compound; symmetry; method; remark; result
SrCdOS; P63mc, no. 186; r²SCAN; -; magnetic moment per formula unit 0.00 μB
cubic perovskite BaFeO3; -; r²SCAN+SOC; -; magnetic moment 4.00 μB/formula unit
V2MoC3; C2/m, no. 12; r²SCAN; -; total spin moment per formula unit 0.00 μB
ScRu2Si2; I4/mmm; PBEsol; -; magnetic moment 0.00 μB/formula unit
Er4P3Te; P63/mmc, no. 194; r²SCAN; 4f moments left out; magnetic moment 0.00 μB/formula unit
Tl4WO5; I4, no. 79; r²SCAN; -; net magnetic moment 0.00 μB/formula unit
KHfSe2; P63/mmc; r²SCAN; -; net moment 0.00 μB per formula unit
Gd3FeAl5; C2/m, no. 12; r²SCAN; -; net magnetic moment 20.57 μB per formula unit
MgRuAl; Pmmm, no. 47; r²SCAN+SOC; -; net moment 0.32 μB per formula unit
PaRuSb; F-43m, no. 216; r²SCAN; -; magnetic moment 0.00 μB per formula unit
CaCuZn; Pnma, no. 62; PBEsol; -; net moment 0.00 μB/formula unit
InAsTe; Pnma, no. 62; r²SCAN; -; total magnetic moment per formula unit 0.00 μB